Simulation summary

Compound, Space group, Theory, Result
Sr2Lu2O5, Cmcm, r²SCAN, unit cell volume 534.6 Å³; number of atoms in the cell 36; volume per atom 14.85 Å³
SrAl4, I4/mmm, WC, unit cell volume 218.6 Å³; number of atoms in the cell 10
W, Im-3m, r²SCAN, volume of the unit cell 31.82 Å³; number of atoms in the cell 2; volume per atom 15.91 Å³
AlCLuO, P6_3mc, PET-MAD-S 1.6 (machine-learned potential), cell volume 101.1 Å³; number of atoms in the cell 8; volume per atom 12.64 Å³
divanadium carbide, P-3m1, GGA-PBE, volume of the unit cell (3 atoms) 32.97 Å³; volume per atom 10.99 Å³
CsNpSSe, P-3m1, r²SCAN+rVV10, volume of the unit cell (Z = 2) 256.6 Å³
FeMnSe3Sn, Pm, r²SCAN+rVV10, volume of the conventional unit cell (48 atoms) 1106 Å³
CuHf, Pm-3m, AM05, conventional cell volume 32.33 Å³; number of atoms in the cell 2
ordered Mg0.25Zn0.75Se, P3m1, SevenNet-l3i5 (machine-learned potential), unit-cell volume 196.1 Å³; number of atoms in the cell 8
hexagonal BTO, P6_3/mmc, MACE-MPA-0 (machine-learned potential), unit cell volume (30 atoms) 408.5 Å³
MnNb2, I4/mmm, mBEEF, unit cell volume (Z = 2) 91.89 Å³
PbBiO2Br, Cmcm, r²SCAN, unit-cell volume (20 atoms) 418.0 Å³
tetradymite-type Sb2SeTe2, R-3m, optB88-vdW, volume of the conventional unit cell (hexagonal axes) 477.9 Å³; number of formula units Z 3
TaNbVN3, P3, r²SCAN, unit cell volume (12 atoms) 128.0 Å³
β-gallium(III) selenide, -, DFT-LDA, cell volume 469.8 Å³; number of formula units Z 4
Hf3In5Zn2Zr, Pm, r²SCAN, cell volume V (Z = 1) 225.3 Å³; volume per atom 20.48 Å³